DFT results

Q: What does HSE06 hybrid DFT give for rhombohedral AuCrS2 (R-3m, no. 166)?
A: The calculated smallest valence-to-conduction band separation at the same k-point is 2.53 eV.

Q: What does r2SCAN+rVV10 give for orthorhombic Na2FeSe2 (Ibam, no. 72)?
A: The calculated smallest valence-to-conduction band separation at the same k-point is 1.33 eV.

Task: estimate the HSE06 hybrid DFT result for monoclinic AgVCl6 (C2/c, no. 15).
Answer: calculated smallest valence-to-conduction band separation at the same k-point 1.57 eV

Q: What does HSE06 hybrid DFT give for trigonal ZrSn2S6 (P-31m, no. 162)?
A: The calculated smallest valence-to-conduction band separation at the same k-point is 1.64 eV.